Within r²SCAN, tetragonal CuMg$_2$Pt$_3$Si$_4$ in #115 is found to have a PDOS(E$_F$) of platinum 5d orbitals per eV per atom of Pt of 0.32, a PDOS(E$_F$) of copper 3d orbitals per eV per atom of Cu of 0.19 and a PDOS(E$_F$) of silicon 3p orbitals per eV per atom of Si of 0.50.

monoclinic MgSn$_4$Te$_5$ in #12 was studied in r²SCAN+rVV10, where its magnetic moment equals 0.00 μB/atom.

Antisite vanadium on the zinc sublattice in orthorhombic N$_3$VZn$_2$ in #36 was studied in r²SCAN with HSE06 band edges (remark: further charges may be stable), where its emission FWHM at 300 K for electron capture in charge state +3 equals 0.38 eV.

Within r²SCAN, a complex of a lanthanum dopant on an aluminum site and a lanthanum dopant on an aluminum site in α-Al$_2$O$_3$ in #167 is found to have a (2+/1+) double donor level above the valence band of -0.09 eV, a (1+/0) donor level above the valence band of 0.60 eV and a (0/1−) acceptor level above the valence band of 7.15 eV.

hexagonal Ca$_6$IrTe$_2$ in #189 was studied in r²SCAN+rVV10, where its elastic constant C$_{11}$ equals 66.7 GPa, its elastic constant C$_{12}$ equals 27.2 GPa, its elastic constant C$_{13}$ equals 24.5 GPa, its elastic constant C$_{33}$ equals 64.0 GPa and its elastic constant C$_{44}$ equals 31.4 GPa.

tetragonal Ni$_3$Pt in #139 was studied in r²SCAN, where its compression modulus equals 223 GPa.

Within r²SCAN, V2CoRh in P4/mmm is found to have an unsigned quadrupole coupling constant (QCC) of Co of 21.7 MHz, a frequency of the uppermost Co NQR line of 4.65 MHz, a principal EFG component V$_{zz}$ at the Rh site of 5.94 ×10²¹ V/m² and an asymmetry parameter of the electric field gradient at Rh of 0.00.

cubic Hf$_3$NNb in #221 was studied in MS0, where its formation energy from the elements equals -0.72 eV/atom.

Within PBEsol, monoclinic C$_2$Sc$_2$V in #15 is found to have a Debye characteristic temperature from elastic data of 695.0 K.

Within r²SCAN+U, orthorhombic BaLa$_2$MnO$_6$ in #71 is found to have a mass per unit volume of 6.08 g/cc and a decomposition energy ΔE$_d$ (compound minus competing phases) of 80 meV atom⁻¹.

Ag2CuFeF7 in C2/c was studied in r²SCAN+U, where its ΔE$_{hull}$ equals 7 meV atom⁻¹ and its mass per unit volume equals 5.29 g/cc.

the AuCu/AlAs (001) interface was studied in r²SCAN with HSE06 band edges (remark: this method failed its lab check), where its electron barrier height equals 1.02 eV and its hole barrier height equals 0.97 eV.

Within HSE06, monoclinic N$_2$WY in #12 is found to have a calculated band gap of 0.00 eV.

tetragonal AgCuGeTe$_4$Zn in #82 (biaxially strained by +1% in the (001) plane) was studied in SevenNet-0 (machine-learned potential), where its mean atomic volume equals 29.9 Å³ per atom.

monoclinic Cl$_5$GaNa$_4$ in #12 was studied in PBEsol, where its static k value equals 10.2.

GaMoO3 in P21/m was studied in r²SCAN+U+rVV10, where its mean atomic volume equals 12.5 Å³ per atom.

Within r²SCAN, orthorhombic Ca$_2$GaSi in #38 is found to have a reflectance (λ = 450 nm) of 41 %, a reflectance (λ = 550 nm) of 47 %, a reflectance (λ = 633 nm) of 50 % and a reflectance (λ = 650 nm) of 49 %.

Within r²SCAN+U, monoclinic CaGe$_2$NiO$_6$ in #15 (at a temperature of 300 K) is found to have a median MFP of heat-carrying phonons of 26 nm, a thermal-conductivity-weighted median phonon group velocity of 3.2 km/s and a median heat-carrier lifetime of 8.0 ps.

Within r²SCAN, Ti5IrZn2 in I4/mmm is found to have a Ti–Zn nearest-neighbor distance of 2.70 Å, a Ti–Ir nearest-neighbor distance of 2.71 Å and a smallest titanium–titanium separation d$_{min}$ of 2.71 Å.

monoclinic LiO$_6$Pb$_2$Rh in #14 was studied in r²SCAN, where its average Bader volume per Li atom equals 3.1 Å^3, its average Bader volume per Pb atom equals 15.1 Å^3, its average Bader volume per Rh atom equals 10.7 Å^3 and its average Bader volume per O atom equals 12.2 Å^3.

Within HSE06+SOC, holes in hexagonal Na$_6$P$_4$W in #186 is found to have a maximum PF/τ at 300 K of 17 ×10¹⁰ W/(m K² s), a maximum PF/τ at 600 K of 24 ×10¹⁰ W/(m K² s) and a maximum PF/τ at 900 K of 31 ×10¹⁰ W/(m K² s).

Within r²SCAN, orthorhombic CsO$_4$PPb in #62 is found to have a formation energy from the elements of -2.21 eV/atom.

Within r²SCAN, PbBiO2Cl in Cmcm is found to have a static k value of 26.7.

hexagonal As$_2$HgK$_2$Zn in #187 was studied in HSE06, where its calculated band gap equals 0.00 eV.